Task: estimate the r2SCAN result for trigonal InZrHfC (No. 164).
Answer: cell volume V 143.9 Å³, number of formula units Z 2 and volume per atom 17.99 Å³

Q: What does SevenNet-l3i5 (machine-learned potential) give for rhombohedral SnIn5Ni6 (No. 155)?
A: The cell volume V (hexagonal axes, Z = 3) is 638.9 Å³ and the volume per atom is 17.75 Å³.

Q: What does r2SCAN give for Ga2B2As3Sb (P1)?
A: The unit cell volume is 153.1 Å³ and the number of formula units Z is 1.

Task: estimate the PBEsol result for monoclinic ordered Ga1.5Al0.5O3 (No. 8).
Answer: unit cell volume (20 atoms) 206.8 Å³

Task: estimate the PBEsol result for L10 PtCo (No. 123).
Answer: unit cell volume 25.85 Å³ and number of atoms in the cell 2

Task: estimate the r2SCAN result for orthorhombic BeZr3O (No. 63).
Answer: volume of the unit cell (Z = 4) 318.2 Å³

Task: estimate the PBEsol result for hexagonal tungsten mononitride (No. 186).
Answer: conventional cell volume 159.7 Å³, number of formula units Z 8 and volume per atom 9.981 Å³

Task: estimate the r2SCAN result for tetragonal Al4Ag8La (No. 139).
Answer: conventional cell volume (Z = 2) 470.3 Å³

Task: estimate the r2SCAN result for C14 Fe2Sc (No. 194).
Answer: unit cell volume (12 atoms) 175.3 Å³

Q: What does r2SCAN give for hexagonal Ga2Pt3Nd (No. 191)?
A: The unit cell volume (6 atoms) is 107.8 Å³.

Task: estimate the PBE result for monoclinic MnCr11As7 (No. 6).
Answer: unit-cell volume (19 atoms) 265.2 Å³ and volume per atom 13.96 Å³

Task: estimate the r2SCAN result for ZrAs (Fm-3m).
Answer: unit-cell volume 162.8 Å³ and number of formula units Z 4

Task: estimate the rigid-ion Morse (force field) result for cubic perovskite barium titanate.
Answer: cell volume 64.12 Å³, number of atoms in the cell 5 and volume per atom 12.82 Å³

Task: estimate the r2SCAN result for orthorhombic ordered Hf0.5Zr0.5Al3 (No. 63).
Answer: cell volume 544.3 Å³ and number of atoms in the cell 32

Q: What does PBE give for tetragonal MgLi2Sb (No. 123)?
A: The conventional cell volume (4 atoms) is 78.83 Å³.

Task: estimate the PBE result for HfTa3C4 (Pm-3m).
Answer: conventional cell volume 91.96 Å³ and number of formula units Z 1